Within r2SCAN+rVV10, Cs2P2S6 (space group Immm) is found to have a calculated smallest valence-to-conduction band separation at the same k-point of 2.15 eV. Within HSE06 hybrid DFT, RbKAs2P (space group Fmmm) is found to have a calculated smallest valence-to-conduction band separation at the same k-point of 0.98 eV and a calculated band gap with SOC of 0.98 eV. As measured, BaTiO3 (tetragonal, P4mm) has a smallest direct gap of 3.13 eV (single crystal, 298 K, from k^2 extrapolation, optical absorption edge). Within HSE06 hybrid DFT, rhombohedral BaTiO3 (space group R3m) is found to have a calculated smallest valence-to-conduction band separation at the same k-point of 4.33 eV. Cu3VTe2S2 (space group Cmm2) was studied in HSE06 hybrid DFT, where its calculated smallest valence-to-conduction band separation at the same k-point equals 1.59 eV, its calculated band gap with SOC equals 1.20 eV and its calculated minimum vertical band gap in the presence of SOC equals 1.59 eV. PtGe2Te2Se2 (space group C2/m) was studied in HSE06 hybrid DFT, where its calculated smallest valence-to-conduction band separation at the same k-point equals 0.51 eV, its calculated band gap with SOC equals 0.40 eV and its calculated minimum vertical band gap in the presence of SOC equals 0.49 eV. Within HSE06 hybrid DFT, Ca2MgPtO6 (space group P2_1/c) is found to have a calculated smallest valence-to-conduction band separation at the same k-point of 0.46 eV. Within HSE06 hybrid DFT, Nd3Cu3Sb4 (space group I-43d) (remark: 4f levels left out) is found to have a calculated smallest valence-to-conduction band separation at the same k-point of 0.56 eV and a calculated band gap with SOC of 0.35 eV. Within HSE06 hybrid DFT, SbTeCl (space group P3m1) is found to have a calculated smallest valence-to-conduction band separation at the same k-point of 1.53 eV, a calculated band gap with SOC of 1.22 eV and a calculated minimum vertical band gap in the presence of SOC of 1.26 eV. Within HSE06 hybrid DFT, Ba2GaSi2O7Cl (space group P4bm) is found to have a calculated smallest valence-to-conduction band separation at the same k-point of 6.11 eV, a ρ_calc of 4.65 g cm⁻³ and an energy above the convex hull of competing phases of 52 meV per atom. Within HSE06 hybrid DFT, perovskite KZnF3 (space group Pm-3m) is found to have a calculated smallest valence-to-conduction band separation at the same k-point of 8.07 eV and a calculated band gap with SOC of 6.35 eV. Mg3Co3(AsO4)4 (space group P2_1/c) was studied in r2SCAN+U, where its calculated smallest valence-to-conduction band separation at the same k-point equals 3.11 eV. Within HSEsol, CsScP2S7 (space group C2) is found to have a calculated smallest valence-to-conduction band separation at the same k-point of 3.15 eV, a calculated band gap with SOC of 3.15 eV, a ρ_calc of 2.67 g cm⁻³ and an energy above the convex hull of competing phases of -28 meV per atom. NaAg3Sc4S8 (space group R-3m) was studied in HSE06 hybrid DFT, where its calculated smallest valence-to-conduction band separation at the same k-point equals 2.72 eV. Within HSE06 hybrid DFT, K2AgF3 (space group Immm) is found to have a calculated smallest valence-to-conduction band separation at the same k-point of 4.27 eV and a calculated band gap with SOC of 4.10 eV. Pu2O2Cl (space group P-3m1) was studied in HSE06 hybrid DFT, where its calculated smallest valence-to-conduction band separation at the same k-point equals 1.00 eV. Sr6N3H2I (space group P-3m1) was studied in HSE06 hybrid DFT, where its calculated smallest valence-to-conduction band separation at the same k-point equals 2.82 eV, its calculated band gap with SOC equals 2.80 eV and its calculated minimum vertical band gap in the presence of SOC equals 2.80 eV. Within HSE06 hybrid DFT, Ba2Ti2Si3O12 (space group P2_13) is found to have a calculated smallest valence-to-conduction band separation at the same k-point of 4.79 eV. BiCr2TaO8 (space group Cmmm) was studied in HSE06 hybrid DFT, where its calculated smallest valence-to-conduction band separation at the same k-point equals 1.32 eV and its calculated band gap with SOC equals 1.36 eV. Within HSE06 hybrid DFT, C4N4S3 (space group Pbcn) is found to have a calculated smallest valence-to-conduction band separation at the same k-point of 3.64 eV and a calculated band gap with SOC of 3.59 eV. Sr4CaO5 (space group P63/mmc) was studied in HSE06 hybrid DFT, where its calculated smallest valence-to-conduction band separation at the same k-point equals 4.78 eV. Within HSE06 hybrid DFT, RbLiCmO3 (space group Cmcm) is found to have a calculated smallest valence-to-conduction band separation at the same k-point of 1.01 eV. ordered BeSiAs1.5P0.5 (space group C2) was studied in HSE06 hybrid DFT, where its calculated smallest valence-to-conduction band separation at the same k-point equals 1.67 eV. Within HSE06 hybrid DFT, Ra2CmRuO6 (space group Fm-3m) is found to have a calculated smallest valence-to-conduction band separation at the same k-point of 1.79 eV. Within HSE06 hybrid DFT, ordered Ba1.5Ca0.5PbO3 (space group P-3m1) is found to have a calculated smallest valence-to-conduction band separation at the same k-point of 3.62 eV, a calculated band gap with SOC of 3.20 eV and a calculated minimum vertical band gap in the presence of SOC of 3.50 eV. Within HSE06 hybrid DFT, TlYCo2Cl8 (space group R-3) is found to have a calculated smallest valence-to-conduction band separation at the same k-point of 4.35 eV and a calculated band gap with SOC of 4.31 eV.